First-principles data

Te₆O₁₁Br₂ in Cmcm, No. 63
functional: r2SCAN+rVV10
electron density of states mass: 1.4 m_e
effective density of conduction states at 300 K: 4.4e+19 per cm³
distance to the next conduction band: 0.09 eV
hole mass: 1.6 m_e
hole density of states mass: 1.8 m_e
effective density of valence states at 300 K: 6.3e+19 per cm³

Ruddlesden-Popper Ba₂ZrO₄ in I4/mmm, No. 139
functional: r2SCAN
electron density of states mass: 1.4 m_e
effective density of conduction states at 300 K: 4.2e+19 per cm³
distance to the next conduction band: 0.25 eV
hole mass: 2.0 m_e
hole density of states mass: 5.5 m_e
effective density of valence states at 300 K: 3.2e+20 per cm³

LiBi₂MnO₆ in R3, No. 146
functional: r2SCAN+U
electron density of states mass: 7.3 m_e
effective density of conduction states at 300 K: 5e+20 per cm³
distance to the next conduction band of its spin: 1.47 eV
hole mass: 5.3 m_e
hole density of states mass: 14 m_e
effective density of valence states at 300 K: 1.3e+21 per cm³

LiInTeS in Cc
functional: r2SCAN+rVV10
electron density of states mass: 0.28 m_e
effective density of conduction states at 300 K: 3.6e+18 per cm³
distance to the next conduction band: 0.85 eV
hole mass: 0.78 m_e
hole density of states mass: 1.5 m_e
effective density of valence states at 300 K: 4.5e+19 per cm³

C₂₁H₁₄N₄ in P1̄, No. 2
functional: r2SCAN+rVV10
electron density of states mass: 5.2 m_e
effective density of conduction states at 300 K: 3e+20 per cm³
distance to the next conduction band: 0.01 eV
hole mass: 8.2 m_e
hole density of states mass: 5.8 m_e
effective density of valence states at 300 K: 3.5e+20 per cm³

KPdPaS₃ in Cmcm, No. 63
functional: r2SCAN
electron density of states mass: 17 m_e
effective density of conduction states at 300 K: 1.8e+21 per cm³
distance to the next conduction band: 0.00 eV
hole mass: 1.8 m_e
hole density of states mass: 3.2 m_e
effective density of valence states at 300 K: 1.4e+20 per cm³

C₈H₁₈Cl₂N₂O₂Zn in P1̄, No. 2
functional: r2SCAN+rVV10
electron density of states mass: 1.7 m_e
effective density of conduction states at 300 K: 5.5e+19 per cm³
distance to the next conduction band: 0.32 eV
hole mass: 13 m_e
hole density of states mass: 8.2 m_e
effective density of valence states at 300 K: 5.9e+20 per cm³

CsSrP in P4/nmm, No. 129
functional: r2SCAN+rVV10
electron density of states mass: 0.56 m_e
effective density of conduction states at 300 K: 1.1e+19 per cm³
distance to the next conduction band: 0.06 eV
hole mass: 1.1 m_e
hole density of states mass: 2.4 m_e
effective density of valence states at 300 K: 9.2e+19 per cm³

Ba₃La₃Ti₄NbO₁₈ in R3m, No. 160
functional: r2SCAN
electron density of states mass: 5.6 m_e
effective density of conduction states at 300 K: 3.3e+20 per cm³
distance to the next conduction band: 0.00 eV
hole mass: 4.3 m_e
hole density of states mass: 5.6 m_e
effective density of valence states at 300 K: 3.3e+20 per cm³

CaAl₂Si₃O₁₀ in Cc, No. 9
functional: r2SCAN
electron density of states mass: 0.54 m_e
effective density of conduction states at 300 K: 9.8e+18 per cm³
distance to the next conduction band: 1.27 eV
hole mass: 14 m_e
hole density of states mass: 15 m_e
effective density of valence states at 300 K: 1.4e+21 per cm³

ilmenite TiSnO₃
functional: r2SCAN+rVV10
electron density of states mass: 9.0 m_e
effective density of conduction states at 300 K: 6.8e+20 per cm³
distance to the next conduction band: 0.07 eV
hole mass: 0.46 m_e
hole density of states mass: 0.46 m_e
effective density of valence states at 300 K: 7.7e+18 per cm³

MgTiO₃ in I4/mcm, No. 140
functional: r2SCAN
electron density of states mass: 3.1 m_e
effective density of conduction states at 300 K: 1.4e+20 per cm³
distance to the next conduction band: 0.10 eV
hole mass: 0.90 m_e
hole density of states mass: 5.2 m_e
effective density of valence states at 300 K: 3e+20 per cm³

K2PO4 in P21/c
functional: r2SCAN
electron density of states mass: 15 m_e
effective density of conduction states at 300 K: 1.5e+21 per cm³
distance to the next conduction band: 0.00 eV
hole mass: 8.4 m_e
hole density of states mass: 11 m_e
effective density of valence states at 300 K: 9.6e+20 per cm³

PON₉ in P2₁/c, No. 14
functional: r2SCAN+rVV10
electron density of states mass: 6.6 m_e
effective density of conduction states at 300 K: 4.2e+20 per cm³
distance to the next conduction band: 0.00 eV
hole mass: 10 m_e
hole density of states mass: 13 m_e
effective density of valence states at 300 K: 1.1e+21 per cm³

CaPdTeO₆ in P3̄1c, No. 163
functional: r2SCAN
electron density of states mass: 13 m_e
effective density of conduction states at 300 K: 1.2e+21 per cm³
distance to the next conduction band: 0.00 eV
hole mass: 5.1 m_e
hole density of states mass: 13 m_e
effective density of valence states at 300 K: 1.1e+21 per cm³

C₄H₄N₂ in P2₁/c, No. 14
functional: r2SCAN+rVV10
electron density of states mass: 7.9 m_e
effective density of conduction states at 300 K: 5.6e+20 per cm³
distance to the next conduction band: 0.00 eV
hole mass: 1.5 m_e
hole density of states mass: 2.0 m_e
effective density of valence states at 300 K: 6.9e+19 per cm³

Sr₂CaMoO₆ in C2/m, No. 12
functional: r2SCAN
electron density of states mass: 1.5 m_e
effective density of conduction states at 300 K: 4.5e+19 per cm³
distance to the next conduction band: 0.60 eV
hole mass: 3.7 m_e
hole density of states mass: 5.0 m_e
effective density of valence states at 300 K: 2.8e+20 per cm³

NaMgCo₂F₈ in Cmmm, No. 65
functional: r2SCAN+U
electron density of states mass: 20 m_e
effective density of conduction states at 300 K: 2.3e+21 per cm³
distance to the next conduction band of its spin: 2.13 eV
hole density of states mass: 25 m_e
effective density of valence states at 300 K: 3.1e+21 per cm³
distance to the next valence band of its spin: 1.23 eV

Cs₄Cu₃F₁₀ in C2, No. 5
functional: r2SCAN
electron density of states mass: 15 m_e
effective density of conduction states at 300 K: 1.5e+21 per cm³
distance to the next conduction band of its spin: 0.02 eV
distance to the conduction bottom of the other spin: 3.11 eV
hole mass: 5.4 m_e
hole density of states mass: 6.4 m_e

Ba₂MnS₃ in Cmcm, No. 63
functional: r2SCAN+rVV10
electron density of states mass: 0.62 m_e
effective density of conduction states at 300 K: 1.2e+19 per cm³
distance to the next conduction band of its spin: 0.34 eV
hole mass: 2.9 m_e
hole density of states mass: 4.5 m_e
effective density of valence states at 300 K: 2.4e+20 per cm³

AgBiZnF₆ in P3̄1c, No. 163
functional: r2SCAN
electron density of states mass: 1.1 m_e
effective density of conduction states at 300 K: 2.8e+19 per cm³
distance to the next conduction band: 0.34 eV
hole mass: 15 m_e
hole density of states mass: 28 m_e
effective density of valence states at 300 K: 3.7e+21 per cm³

CdCoP2O7 in P1
functional: r2SCAN+U
electron density of states mass: 25 m_e
effective density of conduction states at 300 K: 3.1e+21 per cm³
distance to the next conduction band of its spin: 0.03 eV
hole mass: 11 m_e
hole density of states mass: 12 m_e
effective density of valence states at 300 K: 1.1e+21 per cm³

Li₂LaPuO₂Se₂ in P4mm, No. 99
functional: r2SCAN
electron density of states mass: 5.7 m_e
effective density of conduction states at 300 K: 3.4e+20 per cm³
distance to the next conduction band of its spin: 0.25 eV
distance to the conduction bottom of the other spin: 1.08 eV
hole mass: 14 m_e
hole density of states mass: 9.9 m_e

Sc₇BBr₁₂ in R3̄, No. 148
functional: r2SCAN+rVV10
electron density of states mass: 2.4 m_e
effective density of conduction states at 300 K: 9.2e+19 per cm³
distance to the next conduction band of its spin: 0.00 eV
hole mass: 3.5 m_e
hole density of states mass: 3.4 m_e
effective density of valence states at 300 K: 1.6e+20 per cm³

CaWF5 in C2/c
functional: r2SCAN+U
electron density of states mass: 0.68 m_e
effective density of conduction states at 300 K: 1.4e+19 per cm³
distance to the next conduction band of its spin: 0.82 eV
hole mass: 49 m_e
hole density of states mass: 19 m_e
effective density of valence states at 300 K: 2.2e+21 per cm³

C₃H₄KN₃OS₃ in P1̄, No. 2
functional: r2SCAN+rVV10
electron density of states mass: 4.0 m_e
effective density of conduction states at 300 K: 2e+20 per cm³
distance to the next conduction band: 0.17 eV
hole mass: 6.2 m_e
hole density of states mass: 4.9 m_e
effective density of valence states at 300 K: 2.7e+20 per cm³

C6H3FeN2O5 in C2/c
functional: r2SCAN+rVV10
electron density of states mass: 17 m_e
effective density of conduction states at 300 K: 1.8e+21 per cm³
distance to the next conduction band of its spin: 0.00 eV
hole mass: 21 m_e
hole density of states mass: 9.5 m_e
effective density of valence states at 300 K: 7.3e+20 per cm³

Sr(NO₃)₂ in Pa3̄, No. 205
functional: r2SCAN
electron density of states mass: 24 m_e
effective density of conduction states at 300 K: 3e+21 per cm³
distance to the next conduction band: 0.00 eV
hole mass: 11 m_e
hole density of states mass: 18 m_e
effective density of valence states at 300 K: 2e+21 per cm³

NaIn₂WF₈ in C2/m, No. 12
functional: r2SCAN+U
electron density of states mass: 1.9 m_e
effective density of conduction states at 300 K: 6.6e+19 per cm³
distance to the next conduction band of its spin: 0.54 eV
hole mass: 1.2 m_e
hole density of states mass: 4.9 m_e
effective density of valence states at 300 K: 2.7e+20 per cm³

AgSeS₅ in P1̄, No. 2
functional: r2SCAN+rVV10
electron density of states mass: 3.0 m_e
effective density of conduction states at 300 K: 1.3e+20 per cm³
distance to the next conduction band: 1.42 eV
hole mass: 1.3 m_e
hole density of states mass: 3.1 m_e
effective density of valence states at 300 K: 1.4e+20 per cm³

C₅H₆O₄Zn in P2/c, No. 13
functional: r2SCAN+rVV10
electron density of states mass: 3.9 m_e
effective density of conduction states at 300 K: 1.9e+20 per cm³
distance to the next conduction band: 0.00 eV
hole mass: 6.8 m_e
hole density of states mass: 6.1 m_e
effective density of valence states at 300 K: 3.8e+20 per cm³

SrCaRu₂O₈ in P3̄m1, No. 164
functional: r2SCAN
electron density of states mass: 7.6 m_e
effective density of conduction states at 300 K: 5.2e+20 per cm³
distance to the next conduction band of its spin: 0.03 eV
hole mass: 9.2 m_e
hole density of states mass: 14 m_e
effective density of valence states at 300 K: 1.3e+21 per cm³